r2SCAN gives the (1 0 0) face of half-Heusler BiMgNi (top layer half a layer of Ni, then MgBi) an azimuthally averaged tensile surface stress of 0.1 N/m.

r2SCAN gives the (101̄0) face of As₂NiY₂ (P6₃/mmc) (top layer As (out of Y₂As), then 2 Y (out of Y₂As) and Ni₂As₂) an azimuthally averaged tensile surface stress of 0.6 N/m.

r2SCAN+U gives the (0001) surface of NiPtO3 (R-3) (ending in Ni over 3 O) an azimuthally averaged tensile surface stress of -0.9 N/m.

r2SCAN+U predicts that the (0 1 0) face of Ce₂Cl₃N (Ibam) (top layer Cl, then Ce) has an azimuthally averaged tensile surface stress of 0.6 N/m.

r2SCAN+U predicts that the (010) surface of TaWO4 (Cmmm) (ending in O over TaWO2) has an azimuthally averaged tensile surface stress of 0.6 N/m.

r2SCAN+U predicts that the (0001) face of ilmenite-type MnNiO₃ (R3̄) (top layer Ni, then 3 O) has an azimuthally averaged tensile surface stress of -0.9 N/m.

r2SCAN gives the (1 0 1̄) face of S₃Ta₂ (P2₁/m) (top layer S, then S and S) an azimuthally averaged tensile surface stress of 0.6 N/m.

r2SCAN gives the (100) surface of ErNiGa (Pnma) (ending in Er over Ga) an azimuthally averaged tensile surface stress of 1.1 N/m.